At the r2SCAN+rVV10 level, C5H14N2O7Se2V (P21) shows a nearest neighbours (N–H) of 1.05 Å, a nearest neighbours (H–C) of 1.09 Å, a nearest neighbours (H–O) of 1.59 Å, a nearest neighbours (V–O) of 1.60 Å and a nearest neighbours (O–Se) of 1.68 Å.
According to DFT (r2SCAN), RuO2 (P21/c) has a nearest neighbours (Ru–O) of 1.95 Å.
At the DFT (r2SCAN) level, Y2HfP3 (P-3m1) shows a nearest neighbours (Hf–P) of 2.67 Å and a nearest neighbours (Y–P) of 2.79 Å.
At the DFT (r2SCAN) level, Sr4ScIn5 (P4/mmm) shows a nearest neighbours (In–In) of 3.09 Å, a nearest neighbours (Sc–In) of 3.15 Å and a nearest neighbours (Sr–In) of 3.47 Å.
At the DFT (r2SCAN) level, MgPt7Bi2P2 (I4/mmm) shows a nearest neighbours (Pt–P) of 2.29 Å, a nearest neighbours (Mg–Pt) of 2.79 Å and a nearest neighbours (Pt–Bi) of 2.83 Å.
At the DFT (r2SCAN) level, MgAg2Zn4 (Cm) shows a nearest neighbours (Ag–Zn) of 2.65 Å, a nearest neighbours (Zn–Zn) of 2.70 Å and a nearest neighbours (Mg–Ag) of 2.71 Å.
At the DFT (r2SCAN) level, Hf2NbSn (P4/mmm) shows a nearest neighbours (Hf–Nb) of 3.00 Å and a nearest neighbours (Hf–Sn) of 3.00 Å.
At the DFT (r2SCAN) level, CaCuO2 (Cmmm) shows a nearest neighbours (Cu–O) of 1.86 Å and a nearest neighbours (Ca–O) of 2.32 Å.
At the DFT (r2SCAN) level, ScMn4Ga8 (I4/mmm) shows a nearest neighbours (Mn–Ga) of 2.54 Å and a nearest neighbours (Sc–Ga) of 2.85 Å.
At the DFT (r2SCAN) level, ScPtCu2 (Pmmn) shows a nearest neighbours (Pt–Cu) of 2.61 Å and a nearest neighbours (Sc–Pt) of 2.67 Å.
At the DFT (r2SCAN) level, Nb4Cr2Si5 (Ibam) shows a nearest neighbours (Cr–Si) of 2.47 Å, a nearest neighbours (Si–Si) of 2.48 Å and a nearest neighbours (Nb–Si) of 2.51 Å.
At the r2SCAN+U level, K2SrCu(NO2)6 (Fmmm) shows a nearest neighbours (N–O) of 1.24 Å, a nearest neighbours (Cu–N) of 2.04 Å, a nearest neighbours (Sr–O) of 2.69 Å and a nearest neighbours (K–O) of 3.03 Å.
According to r2SCAN+rVV10, C5H11GdO8 (P21/m) has a nearest neighbours (H–O) of 0.99 Å, a nearest neighbours (H–C) of 1.09 Å, a nearest neighbours (C–O) of 1.26 Å and a nearest neighbours (Gd–O) of 2.34 Å.
According to r2SCAN+U+rVV10, Fe2HBr6 (P-1) has a nearest neighbours (H–Br) of 1.50 Å and a nearest neighbours (Fe–Br) of 2.28 Å.
According to DFT (r2SCAN), SrCa4Mg (P4/mmm) has a nearest neighbours (Ca–Mg) of 3.46 Å, a nearest neighbours (Ca–Ca) of 3.78 Å and a nearest neighbours (Sr–Sr) of 4.09 Å.
According to r2SCAN+rVV10, BaYAgSe3 (P21/m) has a nearest neighbours (Ag–Se) of 2.65 Å, a nearest neighbours (Y–Se) of 2.86 Å and a nearest neighbours (Ba–Se) of 3.26 Å.
At the r2SCAN+rVV10 level, CuMnP2S6 (C2) shows a nearest neighbours (P–S) of 2.01 Å, a nearest neighbours (Cu–S) of 2.42 Å and a nearest neighbours (Mn–S) of 2.51 Å.
According to r2SCAN+rVV10, (N2H6)Cl2 (Pa-3) has a nearest neighbours (N–H) of 1.05 Å and a nearest neighbours (H–Cl) of 2.04 Å.
At the r2SCAN+rVV10 level, Sn6As2Te3S (C2/m) shows a nearest neighbours (Sn–As) of 2.88 Å, a nearest neighbours (Sn–S) of 2.90 Å and a nearest neighbours (Sn–Te) of 3.08 Å.
According to DFT (r2SCAN), YZnAl4 (Cmcm) has a nearest neighbours (Zn–Al) of 2.52 Å, a nearest neighbours (Al–Al) of 2.60 Å and a nearest neighbours (Y–Al) of 3.01 Å.
According to r2SCAN+rVV10, ZrSbS4 (C2/m) has a nearest neighbours (Zr–S) of 2.57 Å and a nearest neighbours (Sb–S) of 2.60 Å.
According to DFT (r2SCAN), Sr2Zn(BO3)2 (C2/m) has a nearest neighbours (B–O) of 1.37 Å, a nearest neighbours (Zn–O) of 2.07 Å and a nearest neighbours (Sr–O) of 2.59 Å.
According to DFT (r2SCAN), Sc4N2Te3 (Pnma) has a nearest neighbours (Sc–N) of 2.02 Å and a nearest neighbours (Sc–Te) of 2.84 Å.
At the DFT (r2SCAN) level, Y2AuGa8 (P4/mmm) shows a nearest neighbours (Au–Ga) of 2.63 Å, a nearest neighbours (Ga–Ga) of 2.91 Å and a nearest neighbours (Y–Ga) of 2.98 Å.
According to r2SCAN+rVV10, K2Ga2As3 (P21/c) has a nearest neighbours (Ga–As) of 2.44 Å, a nearest neighbours (K–As) of 3.14 Å and a nearest neighbours (K–Ga) of 3.24 Å.
At the DFT (r2SCAN) level, Zn6O(BO3)3(OH) (R3c) shows a nearest neighbours (H–O) of 1.06 Å, a nearest neighbours (B–O) of 1.37 Å and a nearest neighbours (Zn–O) of 1.93 Å.
At the r2SCAN+rVV10 level, NaLaCl4 (C2/c) shows a nearest neighbours (Na–Cl) of 2.69 Å and a nearest neighbours (La–Cl) of 2.87 Å.
At the DFT (r2SCAN) level, Hf2SnB (P63/mmc) shows a nearest neighbours (Hf–B) of 2.35 Å and a nearest neighbours (Hf–Sn) of 3.11 Å.
At the DFT (r2SCAN) level, Sr2Pd4In3 (Cmce) shows a nearest neighbours (Pd–In) of 2.72 Å and a nearest neighbours (Sr–Pd) of 3.04 Å.
At the DFT (r2SCAN) level, TaReSi (Ima2) shows a nearest neighbours (Re–Si) of 2.42 Å and a nearest neighbours (Ta–Si) of 2.63 Å.
At the r2SCAN+rVV10 level, C12H8Cl4N2 (C2/c) shows a nearest neighbours (H–N) of 1.01 Å, a nearest neighbours (C–H) of 1.08 Å, a nearest neighbours (C–N) of 1.37 Å, a nearest neighbours (C–C) of 1.38 Å and a nearest neighbours (C–Cl) of 1.74 Å.
At the DFT (r2SCAN) level, Hf2Be2Tl (Cmmm) shows a nearest neighbours (Be–Be) of 2.09 Å, a nearest neighbours (Be–Tl) of 2.54 Å and a nearest neighbours (Hf–Be) of 2.64 Å.